DFT results

| formula | symmetry | case | theory | result |
|---|---|---|---|---|
| ZnBe3Te4 | P-43m | (100) surface, ending in half a plane of Be over 2 Te | r²SCAN | perpendicular relaxation of the outermost beryllium atoms away from the slab's central plane -1.31 Å |
| Na2Ta4O11 | R-3c | (11-20) surface, ending in 2 O (out of TaO2) over half a plane of O, 2 Ta, 2 O, Ta (out of TaO2) and 2 O | r²SCAN | perpendicular relaxation of the outermost oxygen atoms away from the slab's central plane -0.03 Å |
| triclinic Ba₈Al₁₀O₄₁B₁₂ (0 0 1) | P1̄, no. 2 | terminated by 2 Ba over O₆B | r²SCAN | perpendicular relaxation of the outermost barium atoms away from the slab's central plane -0.28 Å |
| Ba2FeO4 | P21/c | (010) surface, ending in BaO over BaO | r2SCAN+U | perpendicular relaxation of the outermost oxygen atoms away from the slab's central plane -0.17 Å; perpendicular relaxation of the outermost barium atoms away from the slab's central plane -0.21 Å |
| tetragonal GaAuV (1 0 1) | P4/nmm, no. 129 | terminated by Au over V | r²SCAN | perpendicular relaxation of the outermost gold atoms away from the slab's central plane -0.37 Å |
| Ge | P43212 | (101) surface, ending in Ge over 2 Ge | r²SCAN | perpendicular relaxation of the outermost germanium atoms away from the slab's central plane 0.27 Å |
| eitelite Na₂MgC₂O₆ (011̄2) | - | terminated by O over Na | r²SCAN | perpendicular relaxation of the outermost oxygen atoms away from the slab's central plane 0.09 Å |
| rhombohedral Pt₃Ba (0001) | R3̄m, no. 166 | terminated by a half layer of Ba over Pt | r²SCAN | perpendicular relaxation of the outermost barium atoms away from the slab's central plane -0.43 Å |
| hexagonal CuGdO₂ (101̄0) | P6₃/mmc, no. 194 | terminated by CuO₂ over 2 Gd | r²SCAN | perpendicular relaxation of the outermost oxygen atoms away from the slab's central plane -0.14 Å; perpendicular relaxation of the outermost copper atoms away from the slab's central plane -0.17 Å |
| monoclinic Ti₂Zr₂N₃ (3 1 1̄) | C2/m, no. 12 | terminated by Ti over Zr₂N₃ | r²SCAN | perpendicular relaxation of the outermost titanium atoms away from the slab's central plane -0.13 Å |
| tetragonal MnBaGe (0 0 1) | P4/nmm, no. 129 | terminated by Ba over Ge | r²SCAN | perpendicular relaxation of the outermost barium atoms away from the slab's central plane 0.04 Å |
| triclinic NaP₁₅ (1 1̄ 1) | P1̄, no. 2 | terminated by 3 P over 3 P and 3 P | r2SCAN+rVV10 | perpendicular relaxation of the outermost phosphorus atoms away from the slab's central plane 0.03 Å |
| Mn5Ir | Cmmm | (010) surface, ending in 2 Mn over MnIr | r²SCAN | perpendicular relaxation of the outermost manganese atoms away from the slab's central plane -0.01 Å |
| La2SbN | P4/nmm | (100) surface, ending in La2SbN over La2SbN | r2SCAN+rVV10 | perpendicular relaxation of the outermost antimony atoms away from the slab's central plane -0.08 Å; perpendicular relaxation of the outermost nitrogen atoms away from the slab's central plane -0.14 Å |
| monoclinic CrCuCaS₃ (1 0 0) | P2₁/m, no. 11 | terminated by Cu over S | r²SCAN | perpendicular relaxation of the outermost copper atoms away from the slab's central plane -0.21 Å |
| Pt5SnSi | P4/mmm | (100) surface, ending in half a plane of Pt2Sn over Pt3Si | r²SCAN | perpendicular relaxation of the outermost platinum atoms away from the slab's central plane -0.23 Å; perpendicular relaxation of the outermost tin atoms away from the slab's central plane -0.17 Å |